| Crystal | Symmetry | Case | Method | Four-phonon scattering fraction for heat-carrying modes at 300 K from the Boltzmann transport equation with r2SCAN and an altered atomic mass for one element [%] | Mean free path Λ50 at which the normalized cumulative κ_lat reaches 0.5 (r²SCAN BTE, one element's mass modified, T = 300 K) [nm] | Lattice thermal conductivity along the a axis at 300 K from the Boltzmann transport equation in r2SCAN with the atomic mass of one element changed [W/(m K)] | Phonon thermal conductivity along the b axis at T = 300 K from r²SCAN Boltzmann transport calculations with the mass of one atomic species modified [W/(m K)] | Lattice thermal conductivity along the c axis at 300 K (BTE, r2SCAN, one element's mass modified) [W/(m K)] |
|---|---|---|---|---|---|---|---|---|
| MgZn2Te3 | Cc | temperature: 300, mass of: Mg, mass: 65.4 | Boltzmann equation in r2SCAN+rVV10, with Mg's mass set to 65.4 | 20.9 | 285.0 | 10.99 | 10.10 | 10.80 |